DFT results

[r2SCAN+rVV10] intermetallic NbFeNiGa (I4̄m2): unit-cell volume = 102.3 Å³, number of formula units Z = 2